First-principles data

Formula & Symmetry & Functional & Result \\
\hline
La2ZnSi3 & P6/mmm & DFT-PBE & unit cell volume 262.6 Å³; number of formula units Z 2 \\
Sc$_{3}$Te & Cmcm & DFT-r2SCAN & unit cell volume (Z = 4) 379.8 Å³ \\
ZnRh$_{2}$Ba & R$\bar{3}$m & DFT-r2SCAN & unit cell volume (hexagonal axes) 282.2 Å³; number of formula units Z 3 \\
Rb$_{3}$NiO$_{6}$ & P$\bar{1}$ & r²SCAN+U & unit cell volume (20 atoms) 395.8 Å³ \\
AlInSb2 & P4/mmm & PET-OMat-S (machine-learned potential) & unit cell volume 106.0 Å³; number of formula units Z 1 \\
WGeTi & I4mm & PBE+rVV10L & unit cell volume (Z = 2) 93.45 Å³ \\
InPbCl$_{3}$ & R$\bar{3}$ & r²SCAN+rVV10 & unit cell volume (hexagonal axes) 899.4 Å³; number of formula units Z 6 \\
AlNbTiC & P6$_{3}$mc & DFT-PBE & unit cell volume 114.2 Å³; number of atoms in the cell 8; volume per atom 14.28 Å³ \\
Lu2MoO6 & I-42m & DFT-PBEsol & unit cell volume 241.1 Å³; number of formula units Z 2 \\
Al$_{4}$Nb$_{3}$Ta$_{3}$ & Amm2 & DFT-r2SCAN & unit cell volume 338.7 Å³; number of formula units Z 2; volume per atom 16.94 Å³ \\
HgCd$_{2}$Te$_{3}$ & I$\bar{4}$m2 & PET-OMAD-S (machine-learned potential) & unit cell volume 412.6 Å³; number of atoms in the cell 12; volume per atom 34.38 Å³ \\
AgY$_{2}$F$_{8}$ & C2/m & DFT-HSE06 & unit cell volume 326.1 Å³; number of atoms in the cell 22 \\
Ga$_{2}$CdTe$_{2}$Se$_{2}$ & C2 & r²SCAN+rVV10 & unit cell volume 402.6 Å³; number of atoms in the cell 14; volume per atom 28.76 Å³ \\
chalcopyrite MgSiAs2 & I-42d & DFT (LDA) & unit cell volume 363.2 Å³; number of atoms in the cell 16 \\
Cu$_{4}$Si$_{5}$O$_{12}$ & I$\bar{4}$ & DFT-r2SCAN & unit cell volume 980.7 Å³; number of atoms in the cell 42; volume per atom 23.35 Å³ \\
C$_{2}$Si & P3m1 & r²SCAN+rVV10 & unit cell volume (6 atoms) 53.19 Å³ \\